compound; space group; functional; result
MgCuAl4O8; F-43m, No. 216; DFT (PBEsol); volume of the conventional unit cell (56 atoms) 530.8 Å³
Ca3BiI3; Pm-3m; r2SCAN+rVV10; volume of the conventional unit cell (7 atoms) 257.9 Å³
HgZn2S3; Imm2, No. 44; MACE-MPA-0 (machine-learned potential); "volume of the conventional unit cell (12 atoms) 266.5 Å³; volume per atom 22.21 Å³"
SrYAgIn; I-4m2; DFT (PBEsol); "volume of the conventional unit cell (8 atoms) 215.5 Å³; volume per atom 26.94 Å³"
Tl2AgVO4; P2_1/m, No. 11; r2SCAN+rVV10; volume of the conventional unit cell (Z = 2) 266.9 Å³
AuAgSn4; Fd-3m, No. 227; DFT (r2SCAN); "volume of the conventional unit cell 2438 Å³; number of formula units Z 16"
YAlIn2N4; P-42m, No. 111; TM; volume of the conventional unit cell (8 atoms) 117.5 Å³
Al2Pb; P-3m1, No. 164; EAM (force field); volume of the conventional unit cell (Z = 1) 68.17 Å³
Cu3Au-type PtNi3; -; SevenNet-l3i5 (machine-learned potential); "volume of the conventional unit cell (Z = 1) 48.60 Å³; volume per atom 12.15 Å³"
diamond cubic Si; Fd-3m; hybrid DFT (HSE06); volume of the conventional unit cell (8 atoms) 160.3 Å³
GeSi2O6; C2, No. 5; r2SCAN+rVV10; "volume of the conventional unit cell 225.5 Å³; number of formula units Z 2"
Hf2Pd2GaSb; I-42d, No. 122; DFT (r2SCAN); "volume of the conventional unit cell (24 atoms) 483.1 Å³; volume per atom 20.13 Å³"
Hf3Zr5C4S2O2; Pm, No. 6; DFT (PBEsol); volume of the conventional unit cell (16 atoms) 216.6 Å³
BaSrLuBiO6; F-43m, No. 216; DFT (r2SCAN); "volume of the conventional unit cell 608.4 Å³; number of atoms in the cell 40"
SbNOF6; P-1, No. 2; r2SCAN+rVV10; "volume of the conventional unit cell (18 atoms) 244.3 Å³; volume per atom 13.57 Å³"
PdIrSi2; P4mm; hybrid DFT (HSE06); "volume of the conventional unit cell 55.05 Å³; number of formula units Z 1"
Al4N3P; Pmm2, No. 25; DFT (r2SCAN); volume of the conventional unit cell (Z = 1) 99.14 Å³
LiAg2MnCl6; P1, No. 1; r2SCAN+U; volume of the conventional unit cell (Z = 1) 232.9 Å³
Ta5Cu4Si4; I4/m; DFT (r2SCAN); "volume of the conventional unit cell 367.4 Å³; number of atoms in the cell 26"
Ga2Al4As3Sb3; Cm, No. 8; DFT (LDA); volume of the conventional unit cell (Z = 2) 602.6 Å³
Cu2BeSiS4; I-42m, No. 121; DFT (r2SCAN); "volume of the conventional unit cell (16 atoms) 265.4 Å³; volume per atom 16.59 Å³"
Ga4N2AsSb; P3m1, No. 156; DFT (PBEsol); "volume of the conventional unit cell (Z = 1) 134.9 Å³; volume per atom 16.86 Å³"
In2B3N2Sb3; Imm2, No. 44; DFT (r2SCAN); "volume of the conventional unit cell 359.3 Å³; number of formula units Z 2; volume per atom 17.97 Å³"
HfGe3O8; Immm, No. 71; DFT (PBE); "volume of the conventional unit cell 254.4 Å³; number of formula units Z 2"